Calculated properties

crystal, space group, case, method, result
ZrSiO4, I41/amd, F on O's site next to N on O's site, HSE, metastable (+4/+3) defect level above the top of the valence band 0.55 eV; metastable (+4/+3) defect level below the bottom of the conduction band 5.90 eV; metastable (+3/+2) defect level above the top of the valence band 0.83 eV; metastable (+3/+2) defect level below the bottom of the conduction band 5.62 eV; metastable acceptor ionization energy (0/−1) 6.06 eV; metastable (0/−1) defect level below the bottom of the conduction band 0.39 eV
InGa2AlSb4 (indium gallium aluminum antimonide), "I-4, no. 82", -, GGA-PBEsol, volume per atom 30.1 Å³/atom